formula & space group & theory & result \\
\hline
Pt4Cu3Sb & I4/mmm & r²SCAN & ⟨q$_{Bader}$⟩(Pt) -0.52 e; ⟨q$_{Bader}$⟩(Cu) 0.38 e; ⟨q$_{Bader}$⟩(Sb) 0.94 e \\
Cs$_{2}$BaCeO$_{4}$ & P2/m & r²SCAN & ⟨q$_{Bader}$⟩(Cs) 0.80 e; ⟨q$_{Bader}$⟩(Ba) 1.51 e; ⟨q$_{Bader}$⟩(Ce) 2.27 e; ⟨q$_{Bader}$⟩(O) -1.34 e \\